Q: What does r2SCAN+rVV10 give for LuPd(110) (Pm-3m) grown on ZnSe(110) (F-43m) (remark: this method failed a lab check: work of separation)?
A: The work of separation is 1.46 J m⁻².